Simulation summary

r2SCAN+rVV10 predicts that a Li (111)/TiTe2 (0001) stack has a work per unit area to separate the interface into two free surfaces of 1.33 J/m², a shortest nearest-neighbour distance across the interface of 2.52 angstrom and a contact potential difference Φ(Li) − Φ(TiTe2) of -2.15 eV. r2SCAN+rVV10 gives a TiN (100)/BaAg2 (011) stack a work per unit area to separate the interface into two free surfaces of 0.899 J/m², a shortest nearest-neighbour distance across the interface of 2.31 angstrom and a contact potential difference Φ(TiN) − Φ(BaAg2) of 0.599 eV. r2SCAN+rVV10 gives a TiSi2 (010) [Cmcm]/Gd3Ga5O12 (110) stack (remark: this method failed a lab check: work of separation) a work per unit area to separate the interface into two free surfaces of 2.58 J/m². r2SCAN+rVV10 predicts that the NiGe (210) (MnP type)/Cr (110) interface has a reversible work per unit area to separate the interface into two free surfaces of 3.17 J/m², an effective work of adhesion min(W_sep, 2γ_metal) of 3.17 J/m², an equilibrium wetting angle θeq of 89 deg and a film–substrate separation of 1.89 angstrom. r2SCAN+rVV10 gives a Ta2O5 (111)/RbLuO2 (10-14) stack a work per unit area to separate the interface into two free surfaces of 1.44 J/m², a shortest nearest-neighbour distance across the interface of 1.91 angstrom and an interface dipole of 2.30 eV. r2SCAN+rVV10 gives an Os (10-10)/Ba2SnO4 (001) stack (remark: this method failed a lab check: work of separation) a work per unit area to separate the interface into two free surfaces of 1.52 J/m². r2SCAN+rVV10 gives the NiSi2 (110) (fluorite type)/Pt3Sn (111) interface (remark: this method failed its lab check) a reversible work per unit area to separate the interface into two free surfaces of 2.83 J/m² and an effective work of adhesion min(W_sep, 2γ_metal) of 2.83 J/m². r2SCAN+rVV10 gives a Cr3C (001)/monoclinic HfO2 (10-1) stack (remark: this method failed a lab check: work of separation) a work per unit area to separate the interface into two free surfaces of 2.94 J/m². r2SCAN+rVV10 predicts that a PbSe (111)/Bi2Se3 (0001) stack has a work per unit area to separate the interface into two free surfaces of 0.341 J/m² and a shortest nearest-neighbour distance across the interface of 3.39 angstrom. r2SCAN+rVV10 predicts that a KF (100)/LaOCl (001) stack has a work per unit area to separate the interface into two free surfaces of 0.175 J/m², a shortest nearest-neighbour distance across the interface of 3.15 angstrom and an interface dipole of -0.380 eV. r2SCAN+rVV10 predicts that P63/mmc Hf(10-11) on Pm-3m SrZrO3(110) (remark: this method failed a lab check: work of separation) has a work per unit area to separate the interface into two free surfaces of 2.24 J/m². r2SCAN+rVV10 gives P42/mnm IrO2(110) on P-4m2 CdZnTe2(001) [zincblende (100)] (remark: this method failed a lab check: work of separation) a work per unit area to separate the interface into two free surfaces of 0.970 J/m². r2SCAN+rVV10 gives a RbCl (110)/Sb2S3 (100) stack a work per unit area to separate the interface into two free surfaces of 0.207 J/m², a shortest nearest-neighbour distance across the interface of 3.12 angstrom and an interface dipole of -0.582 eV. r2SCAN+rVV10 gives Pm-3m ErMg(100) on Fm-3m PaN(100) a work per unit area to separate the interface into two free surfaces of 2.22 J/m², a shortest nearest-neighbour distance across the interface of 2.31 angstrom and a contact potential difference Φ(ErMg) − Φ(PaN) of 0.39 eV. r2SCAN+rVV10 gives the SrO (001) (rock salt type)/CuZn (110) interface (remark: this method failed a lab check: a work of adhesion's change between two substrates) a reversible work per unit area to separate the interface into two free surfaces of 0.81 J/m², an effective work of adhesion min(W_sep, 2γ_metal) of 0.81 J/m² and an equilibrium wetting angle θeq of 120 deg. r2SCAN+rVV10 gives a GaSb (110)/IrAs3 (110) stack a work per unit area to separate the interface into two free surfaces of 1.54 J/m², a shortest nearest-neighbour distance across the interface of 2.50 angstrom and an interface dipole of 0.0708 eV. r2SCAN+rVV10 predicts that P-421m BaSe3(101) on P63/mmc InSe(0001) has a work per unit area to separate the interface into two free surfaces of 0.28 J/m², a shortest nearest-neighbour distance across the interface of 3.08 angstrom and an interface dipole of -0.10 eV. r2SCAN+rVV10 gives a ZrS (001)/Ge2As2Te5 (0001) stack (remark: this method failed a lab check: work of separation) a work per unit area to separate the interface into two free surfaces of 0.577 J/m². r2SCAN+rVV10 predicts that a Mo2GaC (0001)/t-ZrO2 (001) stack (remark: this method failed a lab check: work of separation) has a work per unit area to separate the interface into two free surfaces of 2.33 J/m². r2SCAN+rVV10 gives Fm-3m Ir2P(100) on Fm-3m Th(100) a work per unit area to separate the interface into two free surfaces of 4.94 J/m², a shortest nearest-neighbour distance across the interface of 2.63 angstrom and a contact potential difference Φ(Ir2P) − Φ(Th) of 1.50 eV. r2SCAN+rVV10 predicts that a Ti2AlN (0001)/BeSe (110) stack (remark: this method failed a lab check: work of separation) has a work per unit area to separate the interface into two free surfaces of 2.26 J/m². r2SCAN+rVV10 predicts that a BaPbO3 (001)/BaZrO3 (110) stack has a work per unit area to separate the interface into two free surfaces of 2.88 J/m², a shortest nearest-neighbour distance across the interface of 2.09 angstrom and an interface dipole of 0.347 eV. r2SCAN+rVV10 gives a ZrRh3 (100)/Cu2ZnGeSe4 (001) stack (remark: this method failed a lab check: work of separation) a work per unit area to separate the interface into two free surfaces of 2.40 J/m². r2SCAN+rVV10 predicts that an IrF3 (01-12)/Ta2O5 (100) stack has a work per unit area to separate the interface into two free surfaces of 1.55 J/m², a shortest nearest-neighbour distance across the interface of 1.99 angstrom and an interface dipole of 1.45 eV.